1. Hf<sub>3</sub>NaHF<sub>12</sub> (C2/c): r2SCAN net moment 0.00 μB/formula unit
2. SrVF6 (Fm-3m): TASK total magnetic moment 1.00 μB/formula unit
3. CaRu<sub>3</sub>C (calcium ruthenium carbide) (Pm-3m): r2SCAN magnetic moment 0.00 μB/formula unit
4. ThVB<sub>4</sub> (thorium vanadium boride) (Cmmm): r2SCAN magnetic moment 0.00 μB/formula unit
5. Pb<sub>2</sub>TiO<sub>3</sub> (lead titanium oxide) (I4mm): r2SCAN+U+rVV10 total magnetic moment 0.00 μB per formula unit
6. Eu-Au-Al compound EuAu<sub>2</sub>Al<sub>2</sub> (P4/nmm): r2SCAN total magnetic moment 0.00 μB per formula unit
7. A15 SnNb<sub>3</sub>: PBE+D3 magnetic moment 0.00 μB per formula unit
8. Na<sub>2</sub>CuMnF<sub>6</sub> (sodium copper manganese fluoride) (P2<sub>1</sub>/c): r2SCAN+U total magnetic moment 4.0 μB/formula unit
9. TiWB<sub>2</sub> (titanium tungsten boride) (Cmcm): r2SCAN magnetic moment 0.00 μB/formula unit
10. SrWMoO<sub>7</sub> (strontium tungsten molybdenum oxide) (Aem2): r2SCAN total spin moment 0.00 μB/formula unit
11. Co-In compound Co<sub>3</sub>In<sub>2</sub> (R-3m): r2SCAN (remark: the magnetic order is undecided) total magnetic moment 4.57 μB/formula unit
12. Ba<sub>2</sub>BiPaO<sub>6</sub> (barium bismuth protactinium oxide) (R-3): r2SCAN net magnetic moment 0.00 μB/formula unit
13. BiB<sub>3</sub>O<sub>6</sub> (Pca2<sub>1</sub>): r2SCAN+rVV10 magnetic moment 0.00 μB per formula unit
14. HfV2S4 (P2/m): r2SCAN magnetic moment per formula unit 0.00 μB
15. Co-Au compound CoAu<sub>3</sub> (P4/mmm): r2SCAN (remark: not the ground state) net magnetic moment 2.14 μB/formula unit
16. NbCo<sub>3</sub>Si<sub>2</sub> (niobium cobalt silicide) (P4/mmm): r2SCAN (remark: another spin order may be lower) magnetic moment per formula unit 1.37 μB